First-principles data

At the r2SCAN+U level, triclinic Li3Ni2Fe2O8 (space group P-1, No. 2) shows a magnetic moment per atom of 0.3 μB per atom. According to r2SCAN+D4, orthorhombic Fe3Al2Si4 (space group Cmcm, No. 63) has a magnetic moment per atom of 0.0 μB per atom. At the r2SCAN level, trigonal LaGdAu2Ge2 (space group P3m1, No. 156) shows a magnetic moment per atom of 0.0 μB per atom. According to r2SCAN+rVV10, cubic ZnAl2S4 (space group Fd-3m, No. 227) has a magnetic moment per atom of 0.0 μB per atom. At the r2SCAN level, tetragonal Ti8Cu3Zn (space group P4/mmm, No. 123) shows a magnetic moment per atom of 0.0 μB per atom. According to r2SCAN, tetragonal Bi3O2S3 (space group I4/mmm, No. 139) has a magnetic moment per atom of 0.0 μB per atom. According to r2SCAN, monoclinic Na3NpO4(OH)2·2H2O (space group P2_1/c, No. 14) has a magnetic moment per atom of 0.0 μB per atom. According to r2SCAN, Cr5Si3 (space group I4/mcm) has a magnetic moment per atom of 0.0 μB per atom. At the OFR2 level, monoclinic Mo9Zn7Al20 (space group C2/m, No. 12) shows a magnetic moment per atom of 0.0 μB per atom. At the r2SCAN level, tetragonal ZrTiBi (space group P4/nmm, No. 129) shows a magnetic moment per atom of 0.0 μB per atom. According to OFR2, monoclinic Co2Ni3Pt3Al4 (space group Pm, No. 6) (1 + 1 superlattice) has a magnetic moment per atom of 0.2 μB per atom. According to PBEsol, monoclinic Pt7Ni3 (space group C2/m, No. 12) (spins ferromagnetic) has a magnetic moment per atom of 0.3 μB per atom. At the PBEsol level, tetragonal Hf3NbCu4 (space group P4/mmm, No. 123) (remark: doubtful) shows a magnetic moment per atom of 0.0 μB per atom. At the PBEsol level, rhombohedral Sr2OsBiO6 (space group R-3, No. 148) (on the lattice of Ba2OsBiO6) shows a magnetic moment per atom of 0.3 μB per atom. At the r2SCAN level, hexagonal MoFeP (space group P-62m, No. 189) shows a magnetic moment per atom of 0.0 μB per atom. According to r2SCAN+U, SrNi(SO4)2 (space group R-3) has a magnetic moment per atom of 0.2 μB per atom.